r²SCAN predicts that Zn2PdCaGe (Imm2) has a Ca 3d projected DOS at the Fermi level (states/eV per Ca atom) of 0.56, a Pd 4d projected DOS at the Fermi level (states/eV per Pd atom) of 0.30, a Zn 3d projected DOS at the Fermi level (states/eV per Zn atom) of 0.014, a Ge 4s projected DOS at the Fermi level (states/eV per Ge atom) of 0.043 and a Ge 4p projected DOS at the Fermi level (states/eV per Ge atom) of 0.65.
r²SCAN gives GaZn3Ba2Ge4 (P-4m2) a real permittivity ε′ at 633 nm of 6.8 and an imaginary dielectric function ε_2(633 nm) of 22.
r²SCAN predicts that PtCo3Fe2 (P-1) has a resistivity × MFP, worst axis of 12.2 ×10⁻¹⁶ Ω m² and a degree of transport spin polarisation of 69 %.
MACE-MPA-0 (machine-learned potential) gives MoSi4C5 (P3m1) a lowest q = 0 optical phonon frequency ν_opt (minus sign if imaginary) of 86.41 cm-1.
r2SCAN shifted to the HSE06 gap predicts that PuMnSrO6 (P-31c) has a refractive index at 589 nm (E ⊥ c) of 2.39 and a real part of the refractive index for E ∥ c at 589 nm of 2.06.
r2SCAN+rVV10 shifted to the HSE06 gap gives Cs3Rb4NaCl8 (R-3m) a static refractive index n(0) of 1.56, an electronic contribution to the dielectric constant of 2.45, a n(589 nm) of 1.58, a static electronic birefringence of 0.000, a birefringence value (Δn) at λ = 589 nm of 0.000 and an Abbe number V_d of 48.
r2SCAN+rVV10 predicts that AgMg(110) on C(0001) (graphite structure) (remark: this method failed its lab check) has a work of separation W_sep of 0.32 J m⁻², an adhesion energy W_ad (capped at twice the metal's surface energy) of 0.32 J m⁻² and a Young–Dupré contact angle of 135 deg.
HSE06 gives NiIrP (P4/nmm) a density of states within about 0.2 eV of the Fermi energy of 0.057 states/eV per atom.
r2SCAN+rVV10 predicts that WMo3Te2Se2S4 (P3m1) (at 300 K) has a median speed of the phonons responsible for heat conduction along the easiest heat-flow direction of 2.4 km/s and a κ-weighted median phonon lifetime for transport along the most conductive direction of 39 ps.
HSE06 with spin–orbit coupling gives holes in the valence band of LaSeF (lanthanum fluoroselenide) (P-6m2) a maximum S²σ/τ at 300 K of 6.0 ×10¹⁰ W/(m K² s), a maximum S²σ/τ at 600 K of 18 ×10¹⁰ W/(m K² s) and a maximum S²σ/τ at 900 K of 36 ×10¹⁰ W/(m K² s).
r2SCAN+rVV10 shifted to the HSE06 gap gives CaKI2Br (P21/m) a refractive index at 589 nm in a direction 6° from the a axis of 1.83, a refractive index at 589 nm nearly normal to the ab plane of 1.84 and a refractive index n_b at 589 nm of 1.86.
r2SCAN with HSE06 band edges gives O vacancy in Mg3WO6 (R-3) (site 18f at 0.02 0.2 0.4, in the growth that favours it most) (remark: further charges may be stable) a midgap formation energy of -0.42 eV.
r²SCAN gives Ce6Ga2ON (Fm-3m) a computed band gap of 0.00 eV.
HSE06 gives BiRb3O3 (P213) a computed band gap of 4.25 eV.
PBEsol gives SnInYSrO6 (R3) a heat of formation of -2.40 eV/atom.
HSE06 gives ZnMg2O3 (Cc) (+2.4% biaxial strain in the (001) plane, other dimensions held) a computed lowest direct bandgap of 3.879 eV.